Calculated properties

Au3Sb2 (P-3m1) / r²SCAN / principal EFG component V_zz at the Sb site: -2.51 ×10²¹ V/m² / EFG asymmetry (Sb): 0.00 / Sb NQCC (absolute value): 32.9 MHz / highest Sb NQR frequency: 9.88 MHz
Cs2RbScBr6 (Pmmn) / r2SCAN+rVV10 / principal EFG component V_zz at the Cs site: 3.01 ×10²¹ V/m² / EFG asymmetry (Cs): 0.46 / Cs NQCC (absolute value): 0.250 MHz / highest Cs NQR frequency: 0.052 MHz / principal EFG component V_zz at the Rb site: -1.82 ×10²¹ V/m² / EFG asymmetry (Rb): 0.98
Hf2ON2 (P21/m) / r²SCAN / principal EFG component V_zz at the O site: 1.11 ×10²¹ V/m² / EFG asymmetry (O): 0.27 / O NQCC (absolute value): 0.690 MHz / highest O NQR frequency: 0.204 MHz
hexagonal perovskite BaNiO3 / r2SCAN+U / principal EFG component V_zz at the Ba site: 14.0 ×10²¹ V/m² / EFG asymmetry (Ba): 0.00 / Ba NQCC (absolute value): 79.9 MHz / highest Ba NQR frequency: 40.0 MHz / principal EFG component V_zz at the Ni site: 1.49 ×10²¹ V/m² / EFG asymmetry (Ni): 0.00
RbZn(HSeO3)2Br (P2/c) / r²SCAN / principal EFG component V_zz at the Rb site: 2.78 ×10²¹ V/m² / EFG asymmetry (Rb): 0.98 / Rb NQCC (absolute value): 8.98 MHz / highest Rb NQR frequency: 5.16 MHz / principal EFG component V_zz at the Zn site: 4.26 ×10²¹ V/m² / EFG asymmetry (Zn): 0.58
ScNbRu2 (P4/mmm) / r²SCAN / principal EFG component V_zz at the Sc site: -0.12 ×10²¹ V/m² / EFG asymmetry (Sc): 0.00 / Sc NQCC (absolute value): 0.614 MHz / highest Sc NQR frequency: 0.132 MHz / principal EFG component V_zz at the Nb site: 0.25 ×10²¹ V/m² / EFG asymmetry (Nb): 0.00
FrSnAs (P63mc) / r2SCAN+rVV10 / principal EFG component V_zz at the Fr site: -29.1 ×10²¹ V/m² / EFG asymmetry (Fr): 0.00 / principal EFG component V_zz at the Sn site: -15.3 ×10²¹ V/m² / EFG asymmetry (Sn): 0.00 / principal EFG component V_zz at the As site: -9.00 ×10²¹ V/m² / EFG asymmetry (As): 0.00
La3B2N4 (Immm) / r²SCAN / principal EFG component V_zz at the B site: 2.23 ×10²¹ V/m² / EFG asymmetry (B): 0.07 / B NQCC (absolute value): 2.19 MHz / highest B NQR frequency: 1.09 MHz / principal EFG component V_zz at the N site: 2.45 ×10²¹ V/m² / EFG asymmetry (N): 0.52
YMg2Al6 (P6/mmm) / r²SCAN / principal EFG component V_zz at the Y site: -2.74 ×10²¹ V/m² / EFG asymmetry (Y): 0.00 / principal EFG component V_zz at the Mg site: -0.40 ×10²¹ V/m² / EFG asymmetry (Mg): 0.00 / Mg NQCC (absolute value): 1.93 MHz / highest Mg NQR frequency: 0.579 MHz
InCrSeF2 (P4/mmm) / r²SCAN / principal EFG component V_zz at the In site: 24.5 ×10²¹ V/m² / EFG asymmetry (In): 0.00 / In NQCC (absolute value): 458 MHz / highest In NQR frequency: 76.4 MHz / principal EFG component V_zz at the Cr site: -3.77 ×10²¹ V/m² / EFG asymmetry (Cr): 0.00
Ca2CuAl2 (Immm) / r²SCAN / principal EFG component V_zz at the Ca site: 1.07 ×10²¹ V/m² / EFG asymmetry (Ca): 0.99 / Ca NQCC (absolute value): 1.05 MHz / highest Ca NQR frequency: 0.202 MHz / principal EFG component V_zz at the Cu site: 2.03 ×10²¹ V/m² / EFG asymmetry (Cu): 0.83
Ni2CrSnO6 (R3) / r2SCAN+U / principal EFG component V_zz at the Cr site: 0.34 ×10²¹ V/m² / EFG asymmetry (Cr): 0.00 / Cr NQCC (absolute value): 1.25 MHz / highest Cr NQR frequency: 0.625 MHz / principal EFG component V_zz at the Sn site: 3.06 ×10²¹ V/m² / EFG asymmetry (Sn): 0.00
Ba4SnP (C2/c) / r²SCAN / principal EFG component V_zz at the Sn site: 4.96 ×10²¹ V/m² / EFG asymmetry (Sn): 0.77 / principal EFG component V_zz at the P site: 1.57 ×10²¹ V/m² / EFG asymmetry (P): 0.36
Na4NiCr3Se8 (R-3m) / r²SCAN / principal EFG component V_zz at the Ni site: 0.96 ×10²¹ V/m² / EFG asymmetry (Ni): 0.00 / Ni NQCC (absolute value): 3.75 MHz / highest Ni NQR frequency: 1.88 MHz / principal EFG component V_zz at the Cr site: 0.96 ×10²¹ V/m² / EFG asymmetry (Cr): 0.51
CsBaVS4 (P21/m) / r2SCAN+rVV10 / principal EFG component V_zz at the Cs site: 3.43 ×10²¹ V/m² / EFG asymmetry (Cs): 0.60 / Cs NQCC (absolute value): 0.284 MHz / highest Cs NQR frequency: 0.059 MHz / principal EFG component V_zz at the Ba site: 6.96 ×10²¹ V/m² / EFG asymmetry (Ba): 0.97
VRh6Pd (P4/mmm) / r²SCAN / principal EFG component V_zz at the V site: -1.01 ×10²¹ V/m² / EFG asymmetry (V): 0.00 / V NQCC (absolute value): 1.27 MHz / highest V NQR frequency: 0.273 MHz / principal EFG component V_zz at the Pd site: -1.09 ×10²¹ V/m² / EFG asymmetry (Pd): 0.00